DFT results

crystal; space group; functional; absorption index k at 193 nm
tetragonal LiMg2NS; P4/mmm, tetragonal; DFT-PBEsol; 2.046